DFT results

Cu10InSn [C2/m], -2.4% biaxial strain in the (010) plane / r²SCAN / longest distance from Sn to its first shell of neighbours: 2.738 Å / strain normal to the (010) plane: 2.976 %